Calculated properties

[r²SCAN] YMnC2 (space group Amm2): unscreened Drude plasma energy = 3.00 eV, unscreened plasma energy (minimum over polarisation directions) = 2.32 eV, lowest plasmon frequency = 15.20 eV, interband absorption onset energy = 0.38 eV, solar-weighted absorptance of an optically thick sample = 59 %, luminous transmittance of a 10 nm thick film = 30 %
[r²SCAN with HSE06 band edges] Sr3P14 (space group P21/c), C_P, site 4e at 0.25 0.0 0.68: number of unpaired electrons in the +1 charge state = 0.00, number of unpaired electrons in the 0 charge state = 1, number of unpaired electrons in the -1 charge state = 0.00
[r²SCAN] CoSbTe (space group P2/m): electronic density of states N(E_F) with SO coupling = 0.23 per eV per atom
[r²SCAN] Ti5FeSb3 (space group P63/mcm): principal EFG component V_zz at the Fe site = -3.68 ×10²¹ V/m², Fe quadrupolar asymmetry parameter η_Q = 0.00, principal EFG component V_zz at the Sb site = -7.51 ×10²¹ V/m², Sb quadrupolar asymmetry parameter η_Q = 0.44, absolute value of eQV_zz/h at the antimony nucleus = 98.6 MHz, highest-frequency Sb NQR line = 28.6 MHz